First-principles data

| Crystal | Symmetry | System | Method | Result |
|---|---|---|---|---|
| monoclinic CrWMn2O8 | C2/m, #12 | superlattice with a 2 + 2 repeat | r²SCAN | density 5.001 g/cm³; mean distance to the nearest neighbour 1.772 Å; lattice constant a 8.440 Å; lattice constant b 5.716 Å; lattice constant c 13.04 Å; β of the conventional cell 90.01 ° |
| monoclinic Sr3RuO6 | P2_1/c, #14 | - | r²SCAN | density 5.25 g/cm³ |
| triclinic CuCoAsO5 | P-1, #2 | - | r2SCAN+U+rVV10 | density 5.85 g/cm³; energy above competing phases 48 meV/atom |
| triclinic Ca3As2S6 | P-1, #2 | - | optB86b-vdW | density 2.94 g/cm³; energy above competing phases 117 meV/atom |